Formula  Space group  System  Method  Remark  Result
TlZnInSe3  P21/m  -  r2SCAN+rVV10  -  formation energy relative to the convex hull 62 meV per atom; atomization energy per atom 3.12 eV/atom; theoretical density 6.50 g/cm^3; formation enthalpy with spin-orbit coupling -0.632 eV/atom
K2MnCr2Te6  C2/m  -  r2SCAN+rVV10  -  d_NN(Mn–Te) 2.73 Å; d_NN(Cr–Te) 2.74 Å; d_NN(K–Te) 3.47 Å
SrCa2Ga6  P6/mmm  -  r2SCAN meta-GGA  -  Bader volume averaged over Sr sites 19.9 Å3; Bader volume averaged over Ca sites 15.7 Å3; Bader volume averaged over Ga sites 27.3 Å3
SbAsTe3  C2/m  -  HSE06+D3(BJ)  -  theoretical E_g (direct) 0.629 eV
ordered Hg0.75Cd0.25Te  Pmn21  -  r2SCAN+rVV10  -  shear modulus μ 12.7 GPa; Young's modulus 34.6 GPa; Poisson's coefficient ν 0.36; theoretical density 7.32 g/cm^3; bulk modulus B 42.4 GPa; universal elastic anisotropy index 0.38
Ta3Rh4Cu  Pmma  -  r2SCAN meta-GGA  -  mean Bader charge on tantalum atoms 1.25 e; mean Bader charge on rhodium atoms -0.92 e; mean Bader charge on copper atoms -0.05 e
Mg30MnFeO32  P4/mmm  -  r2SCAN+U  -  d_NN(Fe–O) 2.05 Å; d_NN(Mg–O) 2.05 Å; d_NN(Mn–O) 2.16 Å
silver orthotellurate  R-3  conduction electrons  HSE06 + SOC  -  Seebeck coefficient at 600 K and a carrier concentration of 1e+18 cm⁻³ -490 uV/K; Seebeck coefficient at 600 K and a carrier concentration of 1e+19 cm⁻³ -295 uV/K; Seebeck coefficient at 600 K and a carrier concentration of 1e+20 cm⁻³ -122 uV/K
Y2BiPaO8  P2/m  -  r2SCAN meta-GGA  -  d_NN(Bi–O) 2.07 Å; d_NN(Pa–O) 2.17 Å; d_NN(Y–O) 2.24 Å
strontium copper tungstate  C2/m  -  r2SCAN meta-GGA  -  d_NN(W–O) 1.91 Å; d_NN(Cu–O) 1.97 Å; d_NN(Sr–O) 2.48 Å
Sr2RuAgN  P4/mmm  -  r2SCAN meta-GGA  -  real permittivity ε′ at 633 nm -2.9; imaginary part of the dielectric constant at a wavelength of 633 nm 9.8
YZrRu4  F-43m  -  r2SCAN meta-GGA  -  volume 17.0 Å^3/atom
BaLa5Se6  C2/m  -  r2SCAN+rVV10  -  reflectivity for light of wavelength 450 nm 8 %; reflectivity for light of wavelength 550 nm 26 %; reflectivity for light of wavelength 633 nm 23 %; reflectivity for light of wavelength 650 nm 24 %
TiGeO4  P21/c  chlorine incorporated on the oxygen sublattice, site 4e at 0.35 0.7 0.66, in the growth that favours it most  r2SCAN with HSE06 band edges  further charges may be stable  formation energy at the VBM for charge state 0 3.20 eV
Im-3m Na(110) on P6/mmm LaZn5(10-10), fit 3  -  -  r2SCAN+rVV10  -  interface separation energy 1.17 J/m²; minimum distance across the interface d_min 2.92 Å; V_CPD -1.31 eV
BaPbHgO2Cl2  Cm  -  DFT-LDA  -  directionally averaged hole effective mass (harmonic mean) 2.330 m0
MgZn4  I4/m  -  MACE-MPA-0 (machine-learned potential)  -  frequency of the lowest Γ-point optical mode (negative values denote imaginary frequencies) 68.26 1/cm
CoNi4Ru  C2/m  -  r2SCAN meta-GGA  -  plasma frequency ω_p 4.85 eV; Fermi velocity v_F (rms) 3.93 ×10⁵ m/s; product of electrical resistivity ρ and carrier mean free path λ 9.84 ×10⁻¹⁶ Ω m²; minimum plasma frequency 4.11 eV; maximum plasma frequency 5.37 eV; resistivity scaling figure of merit ρλ for the best axis 7.87 ×10⁻¹⁶ Ω m²
copper cadmium germanium selenide  Pc  -  r2SCAN + SOC  The undoped crystal's own electrons and holes change the coefficient by 10 μV/K or more up to 10¹⁸ per cm³ at 300 K, up to 10¹⁹ at 600 K and up to 10²⁰ at 900 K, and the second set's often at heavier doping and lower temperature too. Those values, of which some even have their sign reversed, hang on the gap, and on giving electrons and holes the same relaxation time. r2SCAN usually makes a gap too narrow. HSE06 gives these bands a gap of 0.85 eV  σ/τ (undoped, best-conducting axis, 300 K) 0.050 ×10¹⁸ per Ω m s; σ/τ (undoped, best-conducting axis, 600 K) 0.57 ×10¹⁸ per Ω m s; σ/τ (undoped, best-conducting axis, 900 K) 1.6 ×10¹⁸ per Ω m s; second-largest eigenvalue of the σ/τ tensor at zero doping and 300 K 0.040 ×10¹⁸ per Ω m s; second-largest eigenvalue of the σ/τ tensor at zero doping and 600 K 0.48 ×10¹⁸ per Ω m s; second-largest eigenvalue of the σ/τ tensor at zero doping and 900 K 1.3 ×10¹⁸ per Ω m s
BaFe2(P2O7)2  C2/c  at 600 K  r2SCAN+U  -  frequency at 50% cumulative lattice thermal conductivity 77 1/cm; frequency at 90% cumulative lattice thermal conductivity 338 1/cm
BaP4Te2  Pnma  N on P's site, site 8d at 0.07 0.01 0.46  r2SCAN+rVV10 with HSE06 band edges  further charges may be stable  charge-state transition level (0/+) referenced to the VBM 0.02 eV; charge-state transition level (0/+) under the CBM 1.68 eV; charge-state transition level (2-/0) referenced to the VBM 1.41 eV; charge-state transition level (2-/0) under the CBM 0.30 eV
ordered Ba0.8Ca0.2S  R-3m  -  DFT (PBEsol)  -  theoretical E_g (direct) 2.184 eV
α-PbO2-type germanium dioxide  -  oxygen vacancy  r2SCAN with HSE06 band edges  further charges may be stable  ZPL energy for hole capture by the 0 charge state 2.75 eV; Franck–Condon relaxation energy on hole trapping by the 0 charge state 1.31 eV; mean phonon energy E_ph for capture of a hole by the 0 charge state 50 meV; Huang–Rhys factor (lower bound) for hole capture in the 0 charge state 26.2; classical energy barrier for hole capture by multiphonon emission at charge 0 0.40 eV; PL band maximum ħω_max for radiative capture of a VBM hole in charge state 0 1.45 eV
alpha-tin selenide  -  selenium-on-tin antisite, in the growth that favours it most  r2SCAN+rVV10 with HSE06 band edges  further charges may be stable  formation energy at the VBM for charge state 0 1.66 eV